Computed values

Task: estimate the r2SCAN result for W3PdB3 in Cmcm.
Answer: W-5d N(EF) per eV per W atom 0.48, Pd-4d N(EF) per eV per Pd atom 0.20 and B-2p N(EF) per eV per B atom 0.075

Q: What does r2SCAN give for tetragonal Zn8Pt4Y in I4/mmm?
A: The Y-4d N(EF) per eV per Y atom is 1.20, the Pt-5d N(EF) per eV per Pt atom is 0.21 and the Zn-3d N(EF) per eV per Zn atom is 0.011.

Task: estimate the r2SCAN result for tetragonal SnCu2Pd5 in I4/mmm.
Answer: Pd-4d N(EF) per eV per Pd atom 0.34, Cu-3d N(EF) per eV per Cu atom 0.12, Sn-5s N(EF) per eV per Sn atom 0.13 and Sn-5p N(EF) per eV per Sn atom 0.26

Q: What does r2SCAN give for rhombohedral Al4AuGdGe2 in R-3m?
A: The Gd-5d N(EF) per eV per Gd atom is 0.48, the Gd-4f N(EF) per eV per Gd atom is 0.045, the Au-5d N(EF) per eV per Au atom is 0.023, the Al-3p N(EF) per eV per Al atom is 0.11, the Ge-4s N(EF) per eV per Ge atom is 0.013 and the Ge-4p N(EF) per eV per Ge atom is 0.12.

Q: What does r2SCAN give for tetragonal Sn3Pt4ScBa2 in P-4m2?
A: The Ba-5d N(EF) per eV per Ba atom is 0.49, the Sc-3d N(EF) per eV per Sc atom is 0.64, the Pt-5d N(EF) per eV per Pt atom is 0.23, the Sn-5s N(EF) per eV per Sn atom is 0.038 and the Sn-5p N(EF) per eV per Sn atom is 0.53.

Task: estimate the r2SCAN result for cubic Ga12RhY4 in Im-3m.
Answer: Y-4d N(EF) per eV per Y atom 0.35, Rh-4d N(EF) per eV per Rh atom 0.29, Ga-4s N(EF) per eV per Ga atom 0.048 and Ga-4p N(EF) per eV per Ga atom 0.19

Task: estimate the r2SCAN+U result for Sr3FeSn2O9 in P-3m1.
Answer: Sr-4d N(EF) per eV per Sr atom 0.001, Fe-3d N(EF) per eV per Fe atom 0.20, Sn-5s N(EF) per eV per Sn atom 0.004, Sn-5p N(EF) per eV per Sn atom 0.010 and O-2p N(EF) per eV per O atom 0.081

Task: estimate the r2SCAN result for orthorhombic Sn2Ta in Fddd.
Answer: Ta-5d N(EF) per eV per Ta atom 0.76, Sn-5s N(EF) per eV per Sn atom 0.029 and Sn-5p N(EF) per eV per Sn atom 0.33